r2SCAN meta-GGA run on Fe2SbSe3 (No. 6) finished: resistivity times mean free path along worst axis = 57.6 ×10⁻¹⁶ Ω m²